Calculated properties

With r2SCAN+U, we obtain for AgC2NiO6 (No. 15) a 2p orbital population per O atom (occupied states) of 4.8 and a centre of gravity of the occupied O 2p states with respect to the top of the valence band of -4.13 eV.

Calculations on Rh3CuIn2 (P4/mmm) with r²SCAN yield a 4d orbital population per Rh atom (occupied states) of 8.5, an EF-referenced center of mass of the occupied Rh 4d partial DOS of -2.15 eV, a 3d orbital population per Cu atom (occupied states) of 9.7, an EF-referenced center of mass of the occupied Cu 3d partial DOS of -2.24 eV, a 5s orbital population per In atom (occupied states) of 1.0 and an EF-referenced center of mass of the occupied In 5s partial DOS of -6.64 eV.

Calculations on the Mg-Ni-Ga compound MgNi2Ga (No. 225) with r²SCAN yield a 3d orbital population per Ni atom (occupied states) of 9.0, an EF-referenced center of mass of the occupied Ni 3d partial DOS of -1.93 eV, a 4s orbital population per Ga atom (occupied states) of 1.4, an EF-referenced center of mass of the occupied Ga 4s partial DOS of -7.44 eV, a 4p orbital population per Ga atom (occupied states) of 3.0 and an EF-referenced center of mass of the occupied Ga 4p partial DOS of -3.71 eV.

Calculations on the francium potassium gadolinium fluoride Fr2KGdF6 (No. 2) with r²SCAN yield a 3p orbital population per K atom (occupied states) of 6.0, a centre of gravity of the occupied K 3p states with respect to the top of the valence band of -9.68 eV, a 5d orbital population per Gd atom (occupied states) of 1.0, a centre of gravity of the occupied Gd 5d states with respect to the top of the valence band of -2.08 eV, a 4f orbital population per Gd atom (occupied states) of 7.1 and a centre of gravity of the occupied Gd 4f states with respect to the top of the valence band of -0.64 eV.

With r²SCAN, we obtain for CuGaHfSe3 (Cmcm) a 4p orbital population per Se atom (occupied states) of 4.6 and a centre of gravity of the occupied Se 4p states with respect to the top of the valence band of -3.34 eV.

With r²SCAN, we obtain for AsBaMn2N2 (No. 2) a 5p orbital population per Ba atom (occupied states) of 6.0, an EF-referenced center of mass of the occupied Ba 5p partial DOS of -13.25 eV, a 3d orbital population per Mn atom (occupied states) of 5.5, an EF-referenced center of mass of the occupied Mn 3d partial DOS of -2.99 eV, a 4s orbital population per As atom (occupied states) of 1.7 and an EF-referenced center of mass of the occupied As 4s partial DOS of -11.26 eV.

Calculations on C12H10Li2N4O10 (P21/m) with r2SCAN+rVV10 yield a 2p orbital population per C atom (occupied states) of 2.4, a centre of gravity of the occupied C 2p states with respect to the top of the valence band of -5.62 eV, a 2p orbital population per O atom (occupied states) of 4.8, a centre of gravity of the occupied O 2p states with respect to the top of the valence band of -3.40 eV, a 2p orbital population per N atom (occupied states) of 3.5 and a centre of gravity of the occupied N 2p states with respect to the top of the valence band of -3.69 eV.

With r²SCAN, we obtain for InTiIrO6 (P42nm) a 5d orbital population per Ir atom (occupied states) of 6.3, a centre of gravity of the occupied Ir 5d states with respect to the top of the valence band of -4.10 eV, a 2p orbital population per O atom (occupied states) of 4.9 and a centre of gravity of the occupied O 2p states with respect to the top of the valence band of -3.58 eV.

Calculations on CsBaPS4 (Pnma) with r2SCAN+rVV10 yield a 5p orbital population per Cs atom (occupied states) of 6.0, a centre of gravity of the occupied Cs 5p states with respect to the top of the valence band of -7.62 eV, a 5p orbital population per Ba atom (occupied states) of 6.0, a centre of gravity of the occupied Ba 5p states with respect to the top of the valence band of -11.98 eV, a 3p orbital population per P atom (occupied states) of 2.8 and a 3p orbital population per S atom (occupied states) of 4.9.

Calculations on C14H14Cl2Sn (No. 15) with r2SCAN+rVV10 yield a 5s orbital population per Sn atom (occupied states) of 1.2, a centre of gravity of the occupied Sn 5s states with respect to the top of the valence band of -7.30 eV, a 5p orbital population per Sn atom (occupied states) of 1.6, a 2p orbital population per C atom (occupied states) of 3.1, a 1s orbital population per H atom (occupied states) of 0.7 and a centre of gravity of the occupied H 1s states with respect to the top of the valence band of -5.59 eV.

With r2SCAN+rVV10, we obtain for In2Se2Te (No. 109) a 5s orbital population per In atom (occupied states) of 1.0, a centre of gravity of the occupied In 5s states with respect to the top of the valence band of -5.58 eV, a 5p orbital population per In atom (occupied states) of 1.6, a 5s orbital population per Te atom (occupied states) of 1.7, a centre of gravity of the occupied Te 5s states with respect to the top of the valence band of -10.06 eV and a 5p orbital population per Te atom (occupied states) of 4.4.

Calculations on the Nb-Au-Zn compound NbAuZn2 (No. 123) with r²SCAN yield a 4d orbital population per Nb atom (occupied states) of 4.8, an EF-referenced center of mass of the occupied Nb 4d partial DOS of -2.02 eV, a 5d orbital population per Au atom (occupied states) of 9.8, an EF-referenced center of mass of the occupied Au 5d partial DOS of -5.07 eV, a 3d orbital population per Zn atom (occupied states) of 10 and an EF-referenced center of mass of the occupied Zn 3d partial DOS of -7.57 eV.

Calculations on CLa4N (No. 10) with r2SCAN+rVV10 yield a 5d orbital population per La atom (occupied states) of 2.0, an EF-referenced center of mass of the occupied La 5d partial DOS of -1.79 eV, a 4f orbital population per La atom (occupied states) of 0.2, an EF-referenced center of mass of the occupied La 4f partial DOS of -1.94 eV, a 2p orbital population per C atom (occupied states) of 2.9 and an EF-referenced center of mass of the occupied C 2p partial DOS of -2.06 eV.

With r²SCAN, we obtain for La6Ga5Al (Immm) a 5d orbital population per La atom (occupied states) of 2.2, an EF-referenced center of mass of the occupied La 5d partial DOS of -1.89 eV, a 4f orbital population per La atom (occupied states) of 0.2, an EF-referenced center of mass of the occupied La 4f partial DOS of -0.98 eV, a 4s orbital population per Ga atom (occupied states) of 1.2 and an EF-referenced center of mass of the occupied Ga 4s partial DOS of -5.87 eV.

With r2SCAN+U, we obtain for K3PuO4(OH)2·2H2O (No. 14) a 3p orbital population per K atom (occupied states) of 6.0, a centre of gravity of the occupied K 3p states with respect to the top of the valence band of -11.61 eV, a 6d orbital population per Pu atom (occupied states) of 1.7, a centre of gravity of the occupied Pu 6d states with respect to the top of the valence band of -3.05 eV, a 5f orbital population per Pu atom (occupied states) of 4.8 and a centre of gravity of the occupied Pu 5f states with respect to the top of the valence band of -1.64 eV.

Calculations on L21 Au2InTi with r²SCAN yield a 5d orbital population per Au atom (occupied states) of 9.6, an EF-referenced center of mass of the occupied Au 5d partial DOS of -5.41 eV, a 3d orbital population per Ti atom (occupied states) of 2.9, an EF-referenced center of mass of the occupied Ti 3d partial DOS of -2.06 eV, a 5s orbital population per In atom (occupied states) of 1.3 and an EF-referenced center of mass of the occupied In 5s partial DOS of -6.90 eV.

Calculations on La2Tc2Br (P63/mmc) with r2SCAN+rVV10 yield a 4p orbital population per Br atom (occupied states) of 5.3 and an EF-referenced center of mass of the occupied Br 4p partial DOS of -5.92 eV.

Calculations on C10H9F2N3O (No. 2) with r2SCAN+rVV10 yield a 2p orbital population per C atom (occupied states) of 2.6, a centre of gravity of the occupied C 2p states with respect to the top of the valence band of -5.30 eV, a 1s orbital population per H atom (occupied states) of 0.7, a centre of gravity of the occupied H 1s states with respect to the top of the valence band of -5.69 eV, a 2p orbital population per O atom (occupied states) of 4.7 and a centre of gravity of the occupied O 2p states with respect to the top of the valence band of -3.63 eV.

Calculations on AlB4H16K (No. 70) with r²SCAN yield a 1s orbital population per H atom (occupied states) of 1.0 and a centre of gravity of the occupied H 1s states with respect to the top of the valence band of -2.30 eV.

With r²SCAN, we obtain for the thallium palladium platinum sulfide Tl2Pd3PtS6 (No. 164) a 6s orbital population per Tl atom (occupied states) of 1.9, a centre of gravity of the occupied Tl 6s states with respect to the top of the valence band of -4.66 eV, a 6p orbital population per Tl atom (occupied states) of 0.9, a 4d orbital population per Pd atom (occupied states) of 8.9, a centre of gravity of the occupied Pd 4d states with respect to the top of the valence band of -2.82 eV and a 5d orbital population per Pt atom (occupied states) of 8.2.

Calculations on the Sc-Ru-Sn compound Sc6RuSn2 (No. 189) with r²SCAN yield a 5p orbital population per Sn atom (occupied states) of 3.5 and an EF-referenced center of mass of the occupied Sn 5p partial DOS of -2.28 eV.

Calculations on the Sc-Ti-Sn compound Sc5Ti5Sn6 (No. 38) with r²SCAN yield a 3d orbital population per Sc atom (occupied states) of 1.9, an EF-referenced center of mass of the occupied Sc 3d partial DOS of -1.36 eV, a 3d orbital population per Ti atom (occupied states) of 2.9, an EF-referenced center of mass of the occupied Ti 3d partial DOS of -1.40 eV, a 5s orbital population per Sn atom (occupied states) of 1.4 and an EF-referenced center of mass of the occupied Sn 5s partial DOS of -7.87 eV.

Calculations on AlB2-type DyGa2 with r²SCAN yield a 5d orbital population per Dy atom (occupied states) of 2.0, an EF-referenced center of mass of the occupied Dy 5d partial DOS of -2.10 eV, a 4s orbital population per Ga atom (occupied states) of 0.9, an EF-referenced center of mass of the occupied Ga 4s partial DOS of -7.30 eV, a 4p orbital population per Ga atom (occupied states) of 2.3 and an EF-referenced center of mass of the occupied Ga 4p partial DOS of -2.89 eV.

Calculations on La6Ir2Te3Se (C2/m) with r2SCAN+rVV10 yield a 5d orbital population per La atom (occupied states) of 2.0, an EF-referenced center of mass of the occupied La 5d partial DOS of -2.88 eV, a 4f orbital population per La atom (occupied states) of 0.2, an EF-referenced center of mass of the occupied La 4f partial DOS of -2.41 eV, a 5d orbital population per Ir atom (occupied states) of 8.0 and an EF-referenced center of mass of the occupied Ir 5d partial DOS of -2.71 eV.